## Ba$_{2}$FN (No. 227)
DFT-r2SCAN results
formation energy: -1.96 eV per atom

## Ga$_{4}$Ir$_{5}$Ru (No. 123)
DFT-HSE06 results
remark: doubtful: it includes the strain energy of another functional's geometry
formation energy: -0.39 eV per atom

## Au$_{2}$In$_{3}$Y (No. 26)
DFT-r2SCAN results
formation energy: -0.53 eV per atom

## MgRhTiZn (No. 216)
DFT-r2SCAN results
formation energy: -0.44 eV per atom

## BaCd2Zn2Se5 (P-4m2)
r2SCAN+rVV10 results
formation energy: -1.07 eV per atom

## Cu$_{9}$Ga$_{2}$La (No. 141)
DFT-r2SCAN results
formation energy: -0.17 eV per atom

## CaF$_{4}$In$_{2}$ (No. 139)
r2SCAN+rVV10 results
formation energy: -2.92 eV per atom

## AlLa$_{2}$Ni$_{2}$ (No. 15)
DFT-r2SCAN results
formation energy: -0.41 eV per atom